DFT results

## NdMnNiGe₂ (Cccm)
r2SCAN results
remark: 4f moments left out
magnetic moment per atom: 0.00 Bohr magnetons per atom

## NaTlSe₂ (R3̄m)
r2SCAN results
magnetic moment per atom: 0.00 Bohr magnetons per atom

## K₂Cr₆O₁₃ (C2/m)
PBE+U results
magnetic moment per atom: 0.57 Bohr magnetons per atom

## Ba₃SeS₂ (P3̄m1)
HSE06 results
magnetic moment per atom: 0.00 Bohr magnetons per atom

## Cu₂WO₄ (Fmm2)
r2SCAN results
magnetic moment per atom: 0.00 Bohr magnetons per atom

## Nb₃S₄ (P6₃/m)
r2SCAN results
magnetic moment per atom: 0.00 Bohr magnetons per atom

## Pa₂SbP (R3̄m)
r2SCAN results
magnetic moment per atom: 0.00 Bohr magnetons per atom

## Na₂Al₂As₂O₇ (P3̄m1)
r2SCAN+rVV10 results
magnetic moment per atom: 0.00 Bohr magnetons per atom

## CoAuO₂ (P6₃/mmc)
r2SCAN+rVV10 results
magnetic moment per atom: 0.00 Bohr magnetons per atom

## tantalum pentafluoride (TaF₅) (I4/m)
r2SCAN+rVV10 results
magnetic moment per atom: 0.00 Bohr magnetons per atom

## SrCo₂Ge₂ (I4/mmm)
r2SCAN+rVV10 results
magnetic moment per atom: 0.00 Bohr magnetons per atom

## CsAlSn2Te6 (P1)
HSEsol results
magnetic moment per atom: 0.00 Bohr magnetons per atom

## Ca(OH)F (P2₁/m)
PBE0 results
magnetic moment per atom: 0.00 Bohr magnetons per atom

## LaPd (Pnma)
r2SCAN results
magnetic moment per atom: 0.00 Bohr magnetons per atom

## PtCuAl₃ (P3m1)
PBE results
magnetic moment per atom: 0.00 Bohr magnetons per atom

## CaGaAl (P6̄m2)
PBEsol results
magnetic moment per atom: 0.00 Bohr magnetons per atom

## LiSmO₂ (Pnma)
r2SCAN results
remark: 4f moments left out
magnetic moment per atom: 0.00 Bohr magnetons per atom

## (CO₂)(BrCl) (P2₁)
r2SCAN+rVV10 results
magnetic moment per atom: 0.00 Bohr magnetons per atom

## Lu₃AlO₆ (Cmc2₁)
r2SCAN results
magnetic moment per atom: 0.00 Bohr magnetons per atom

## copper molybdate (CuMoO₄) (I4₁/a)
r2SCAN results
magnetic moment per atom: 0.00 Bohr magnetons per atom

## Ba₂AuGa (R3m)
r2SCAN results
magnetic moment per atom: 0.00 Bohr magnetons per atom

## CuAl₄ (P4/mcc)
PBE results
magnetic moment per atom: 0.00 Bohr magnetons per atom

## Rb₄Pb₉ (I4mm)
r2SCAN results
magnetic moment per atom: 0.00 Bohr magnetons per atom

## Ti₂Ta (I4/mmm)
PBE results
magnetic moment per atom: 0.00 Bohr magnetons per atom